Simulation summary

r2SCAN+rVV10 run on non-crystalline Si₀.₉₂H₀.₀₈ (ρ = 2.391 g/cm³) (remark: a learned potential made the glass) finished: vibrational entropy at 300 K = 2.33 k_B per atom, energy of zero-point motion = 71.4 meV/atom
r²SCAN run on amorphous La44Ca30Ti26 (remark: a learned potential made the glass; the alloy has partly unmixed) finished: vibrational entropy at 300 K = 5.57 k_B per atom, energy of zero-point motion = 20.0 meV/atom
r2SCAN+rVV10 run on non-crystalline Si₀.₈Sr₀.₁₂Ca₀.₀₈O₁.₈ (remark: a learned potential made the glass) finished: vibrational entropy at 300 K = 1.90 k_B per atom, energy of zero-point motion = 96.7 meV/atom
r²SCAN run on amorphous W50Ir40Au10 (remark: a learned potential made the glass; some cells are partly ordered) finished: vibrational entropy at 300 K = 4.77 k_B per atom, energy of zero-point motion = 24.1 meV/atom
r2SCAN+rVV10 run on non-crystalline Si₀.₇₆La₀.₂₄OxNy (N/(N+O) = 0.48) (remark: a learned potential made the glass) finished: vibrational entropy at 300 K = 1.80 k_B per atom, energy of zero-point motion = 95.7 meV/atom
r2SCAN+rVV10 run on amorphous Hf70La30 oxynitride with 50% N (remark: a learned potential made the glass) finished: vibrational entropy at 300 K = 2.75 k_B per atom, energy of zero-point motion = 61.7 meV/atom
r²SCAN run on amorphous Zr67N33 (remark: a learned potential made the glass; some cells are partly ordered) finished: vibrational entropy at 300 K = 3.16 k_B per atom, energy of zero-point motion = 47.8 meV/atom
r²SCAN run on a-Hf₀.₇₅Fe₀.₂₅ (remark: a learned potential made the glass) finished: vibrational entropy at 300 K = 5.10 k_B per atom, energy of zero-point motion = 22.1 meV/atom
r2SCAN+rVV10 run on non-crystalline C₀.₉₅Si₀.₀₅ (ρ = 3.284 g/cm³) (remark: a learned potential made the glass) finished: vibrational entropy at 300 K = 0.477 k_B per atom, energy of zero-point motion = 165 meV/atom
r2SCAN+rVV10 run on non-crystalline Pb₀.₃₆La₀.₁₄Te₀.₅O₁.₅₇ (remark: a learned potential made the glass) finished: vibrational entropy at 300 K = 3.49 k_B per atom, energy of zero-point motion = 52.9 meV/atom
r2SCAN+rVV10 run on non-crystalline Ga₁₅Ge₃₀Se₅₅ (remark: a learned potential made the glass) finished: vibrational entropy at 300 K = 4.73 k_B per atom, energy of zero-point motion = 27.1 meV/atom
r2SCAN+rVV10 run on amorphous Si81Al12Zr7 oxynitride with 66% N (remark: a learned potential made the glass) finished: vibrational entropy at 300 K = 1.38 k_B per atom, energy of zero-point motion = 105 meV/atom